Computed values

Compound	Symmetry	Functional	Result
tetragonal Mg$_2$RhIn	P4/mmm	r²SCAN	mean Bader charge on magnesium atoms 1.56 e; mean Bader charge on rhodium atoms -2.25 e; mean Bader charge on indium atoms -0.86 e
cubic ScCoPtIn	F-43m	r²SCAN	mean Bader charge on scandium atoms 1.60 e; mean Bader charge on cobalt atoms -0.27 e; mean Bader charge on platinum atoms -1.68 e; mean Bader charge on indium atoms 0.35 e
orthorhombic BaSrAuSi$_3$	Fmmm	r²SCAN	mean Bader charge on barium atoms 1.22 e; mean Bader charge on strontium atoms 1.43 e; mean Bader charge on gold atoms -1.26 e; mean Bader charge on silicon atoms -0.46 e
monoclinic Sr$_3$InN	C2/m	r2SCAN+rVV10	mean Bader charge on strontium atoms 1.25 e; mean Bader charge on indium atoms -1.63 e; mean Bader charge on nitrogen atoms -1.99 e
orthorhombic SrCu$_2$S$_2$	Fddd	r²SCAN	mean Bader charge on strontium atoms 1.50 e; mean Bader charge on copper atoms 0.43 e; mean Bader charge on sulfur atoms -1.18 e
rhombohedral RbMg$_2$Zn$_2$P$_3$	R-3m	r²SCAN	mean Bader charge on rubidium atoms 0.77 e; mean Bader charge on magnesium atoms 1.62 e; mean Bader charge on zinc atoms 0.56 e; mean Bader charge on phosphorus atoms -1.71 e
LaRh	P63/mmc	r²SCAN	mean Bader charge on lanthanum atoms 1.31 e; mean Bader charge on rhodium atoms -1.31 e
monoclinic Ca$_3$P$_2$F	C2/c	r²SCAN	mean Bader charge on calcium atoms 1.47 e; mean Bader charge on phosphorus atoms -1.76 e; mean Bader charge on fluorine atoms -0.88 e
tetragonal FeRh$_4$AgGa$_2$	P4/mmm	r²SCAN	mean Bader charge on iron atoms 0.78 e; mean Bader charge on rhodium atoms -0.49 e; mean Bader charge on silver atoms 0.01 e; mean Bader charge on gallium atoms 0.58 e
orthorhombic (NH$_4$)$_3$Ta$_2$(NH)$_3$Cl$_7$	Cmcm	r2SCAN+rVV10	mean Bader charge on tantalum atoms 2.73 e; mean Bader charge on nitrogen atoms -1.28 e; mean Bader charge on hydrogen atoms 0.47 e; mean Bader charge on chlorine atoms -0.69 e
Y3RhAg2In3	P-62m	r²SCAN	mean Bader charge on yttrium atoms 1.66 e; mean Bader charge on rhodium atoms -1.30 e; mean Bader charge on silver atoms -1.41 e; mean Bader charge on indium atoms -0.29 e
tetragonal Ba$_2$Pt$_5$P	I4mm	r²SCAN	mean Bader charge on barium atoms 1.32 e; mean Bader charge on platinum atoms -0.55 e; mean Bader charge on phosphorus atoms 0.12 e